a-Al2O3 with a crystalline NbN overlayer, with 4.5 O/nm² at the interface | r2SCAN with HSE06 band edges (remark: a learned potential made the glass; doubtful) | p-type Schottky barrier: 3.028 eV
CrB (010)/BiS2 (10-1) stack | r2SCAN+rVV10 with HSE06 band edges (remark: this method failed a lab check: a barrier's change between two metals on one substrate) | p-type Schottky barrier: 1.03 eV
Pd on amorphous HfSiO4 | r2SCAN with HSE06 band edges (remark: a learned potential made the glass; doubtful) | p-type Schottky barrier: 3.434 eV
amorphous Tm0.9Ti0.1O1.55 on GaN | r2SCAN with hybrid band edges (remark: a learned potential made the glass; 4f levels left out) | valence band discontinuity (barrier for holes): 1.15 eV